Computed values

Q: What does WC give for HfTiNbCu intermetallic in P4mm?
A: The conventional cell volume is 66.43 Å³ and the number of formula units Z is 1.

Q: What does r2SCAN+D3(BJ)-ATM give for ilmenite-type LiNbO3 in R-3?
A: The cell volume (hexagonal axes) is 329.9 Å³, the number of formula units Z is 6 and the volume per atom is 11.00 Å³.

Task: estimate the optPBE-vdW result for Ga6N2P3As in P3m1.
Answer: cell volume V 220.3 Å³ and number of formula units Z 1

Q: What does DFT (PBE) give for Ga5P3As2 in Cm?
A: The unit cell volume is 440.0 Å³, the number of atoms in the cell is 20 and the volume per atom is 22.00 Å³.

Task: estimate the PET-MAD-S 1.6 (machine-learned potential) result for Zn6AlBi intermetallic in R-3m.
Answer: unit cell volume (hexagonal axes, 24 atoms) 428.0 Å³

Q: What does DFT (PBEsol) give for NiAuIn intermetallic in P3m1?
A: The volume of the unit cell (12 atoms) is 195.3 Å³.

Task: estimate the DFT (PBEsol) result for barium zirconium tin sulfide (Ba2ZrSnS6) in P4/mmm.
Answer: unit cell volume (Z = 1) 248.5 Å³

Q: What does r2SCAN meta-GGA give for radium cadmium ruthenium oxide (Ra2CdRuO6) in Fm-3m?
A: The cell volume V (40 atoms) is 592.4 Å³.

Q: What does r2SCAN meta-GGA give for magnesium antimonide (MgSb2) in I4122?
A: The volume of the conventional unit cell is 375.2 Å³ and the number of formula units Z is 4.

Task: estimate the optB88-vdW result for scandium indium nitride (ScInN2) in R-3m.
Answer: volume of the unit cell (hexagonal axes, 12 atoms) 148.3 Å³

Q: What does optB88-vdW give for ZnCuGaAl intermetallic in Cmme?
A: The unit cell volume (Z = 4) is 241.3 Å³.

Task: estimate the r2SCAN+rVV10 result for ScInTe3 in R3m.
Answer: volume of the unit cell (hexagonal axes) 496.8 Å³ and number of atoms in the cell 15